DFT results

According to HSE06, a substitutional Ta impurity at the Si site (Ta$_\text{Si}$) in amorphous Si$_{33.33}$O$_{66.67}$ (remark: this method missed its lab check; a learned potential made the glass; HSE06 spreads holes too much in silica; often inside a band) has a σ of the vertical level E − E$_{V}$ over sites, q = 0 → -1 of 0.21 eV.
According to HSE06, a substitutional Pd impurity at the In site (Pd$_\text{In}$) in amorphous In$_{40}$O$_{60}$ (remark: this method missed its lab check; a learned potential made the glass) has a σ of the vertical level E − E$_{V}$ over sites, q = 0 → +1 of 0.23 eV, a σ of the vertical level E − E$_{V}$ over sites, q = -1 → 0 of 0.28 eV and a σ of the vertical level E − E$_{V}$ over sites, q = -2 → -1 of 0.31 eV.
According to HSE06, a substitutional Zr impurity at the Al site (Zr$_\text{Al}$) in amorphous La$_{20}$Al$_{20}$O$_{60}$ (remark: this method missed its lab check; a learned potential made the glass) has a σ of the vertical level E − E$_{V}$ over sites, q = 0 → +1 of 0.36 eV and a σ of the vertical level E − E$_{V}$ over sites, q = -1 → 0 of 0.17 eV.
According to HSE06, a N interstitial (N$_\text{i}$) in amorphous Te$_{33.33}$O$_{66.67}$ (remark: this method missed its lab check; a learned potential made the glass) has a σ of the vertical level E − E$_{V}$ over sites, q = +1 → 0 of 0.19 eV, a σ of the vertical level E − E$_{V}$ over sites, q = 0 → +1 of 0.25 eV, a σ of the vertical level E − E$_{V}$ over sites, q = -1 → 0 of 0.30 eV and a σ of the vertical level E − E$_{V}$ over sites, q = -2 → -3 of 0.30 eV.
According to HSE06, interstitial H in amorphous Si2N2O (remark: this method missed its lab check in oxides; a learned potential made the glass; only 5 of 12 sites gave a value) has a σ of the vertical level E − E$_{V}$ over sites, q = 0 → +1 of 0.52 eV and a σ of the vertical level E − E$_{V}$ over sites, q = 0 → -1 of 0.47 eV.
At the HSE06 level, interstitial O in amorphous Si4O5N2 (remark: this method missed its lab check in oxides; a learned potential made the glass; HSE06 spreads holes too much in silica) shows a σ of the vertical level E − E$_{V}$ over sites, q = -1 → -2 of 0.78 eV.
According to HSE06, a substitutional Fe impurity at the Si site (Fe$_\text{Si}$) in amorphous Zr$_{16.67}$Si$_{16.67}$O$_{66.67}$ (remark: this method missed its lab check; a learned potential made the glass; only 2 of 6 sites gave a value) has a σ of the vertical level E − E$_{V}$ over sites, q = 0 → +1 of 0.28 eV and a σ of the vertical level E − E$_{V}$ over sites, q = -3 → -2 of 0.47 eV.
At the HSE06 level, a substitutional W impurity at the Si site (W$_\text{Si}$) in amorphous Si$_{42.86}$N$_{57.14}$ (remark: this method missed its lab check in oxides; a learned potential made the glass; often inside a band) shows a σ of the vertical level E − E$_{V}$ over sites, q = +1 → +2 of 0.47 eV.
At the HSE06 level, an O interstitial (O$_\text{i}$) in amorphous Zn$_{20}$Sn$_{20}$O$_{60}$ (remark: this method missed its lab check; a learned potential made the glass; often inside a band) shows a σ of the vertical level E − E$_{V}$ over sites, q = +1 → 0 of 0.36 eV and a σ of the vertical level E − E$_{V}$ over sites, q = -1 → -2 of 0.29 eV.
According to HSE06, interstitial Ag in amorphous TiO2 (remark: this method missed its lab check; a learned potential made the glass; only 2 of 6 sites gave a value) has a σ of the vertical level E − E$_{V}$ over sites, q = 0 → +1 of 0.12 eV.
According to HSE06, a substitutional Ir impurity at the La site (Ir$_\text{La}$) in amorphous La$_{40}$O$_{60}$ (remark: this method missed its lab check; a learned potential made the glass) has a σ of the vertical level E − E$_{V}$ over sites, q = +2 → +1 of 0.20 eV, a σ of the vertical level E − E$_{V}$ over sites, q = +1 → +2 of 0.15 eV, a σ of the vertical level E − E$_{V}$ over sites, q = +1 → 0 of 0.25 eV, a σ of the vertical level E − E$_{V}$ over sites, q = 0 → +1 of 0.39 eV, a σ of the vertical level E − E$_{V}$ over sites, q = -1 → 0 of 0.25 eV and a σ of the vertical level E − E$_{V}$ over sites, q = -1 → -2 of 0.23 eV.
At the HSE06 level, interstitial Pt in amorphous HfSiO4 (remark: this method missed its lab check; a learned potential made the glass) shows a σ of the vertical level E − E$_{V}$ over sites, q = +3 → +2 of 0.30 eV, a σ of the vertical level E − E$_{V}$ over sites, q = +2 → +1 of 0.84 eV, a σ of the vertical level E − E$_{V}$ over sites, q = +1 → +2 of 0.21 eV, a σ of the vertical level E − E$_{V}$ over sites, q = +1 → 0 of 0.51 eV, a σ of the vertical level E − E$_{V}$ over sites, q = 0 → +1 of 0.16 eV and a σ of the vertical level E − E$_{V}$ over sites, q = -1 → 0 of 0.57 eV.
At the HSE06 level, a substitutional H impurity at the O site (H$_\text{O}$) in amorphous Ta$_{28.57}$O$_{71.43}$ (remark: this method missed its lab check; a learned potential made the glass; only 3 of 6 sites gave a value) shows a σ of the vertical level E − E$_{V}$ over sites, q = -1 → 0 of 0.82 eV.
According to HSE06, a substitutional Ru impurity at the Hf site (Ru$_\text{Hf}$) in amorphous La$_{18.18}$Hf$_{18.18}$O$_{63.64}$ (remark: this method missed its lab check; a learned potential made the glass) has a σ of the vertical level E − E$_{V}$ over sites, q = -2 → -1 of 0.17 eV.
At the HSE06 level, a missing Sr atom (v$_\text{Sr}$) in amorphous Sr$_{20}$Ti$_{20}$O$_{60}$ (remark: this method missed its lab check; a learned potential made the glass; only 2 of 6 sites gave a value) shows a σ of the vertical level E − E$_{V}$ over sites, q = -2 → -1 of 0.17 eV.
At the HSE06 level, holes trapped by the film itself in amorphous Al$_{40}$O$_{60}$ (remark: this method missed its lab check; a learned potential made the glass) shows a σ of the vertical level E − E$_{V}$ over sites, q = +2 → +1 of 0.41 eV and a σ of the vertical level E − E$_{V}$ over sites, q = +1 → 0 of 0.44 eV.
At the HSE06 level, a substitutional Fe impurity at the Zr site (Fe$_\text{Zr}$) in amorphous Zr$_{33.33}$O$_{66.67}$ (remark: this method missed its lab check; a learned potential made the glass; only 2 of 6 sites gave a value) shows a σ of the vertical level E − E$_{V}$ over sites, q = 0 → +1 of 0.23 eV.
At the HSE06 level, interstitial Ni in amorphous Nb2O5 (remark: this method missed its lab check; a learned potential made the glass; only 2 of 6 sites gave a value) shows a σ of the vertical level E − E$_{V}$ over sites, q = 0 → +1 of 0.19 eV.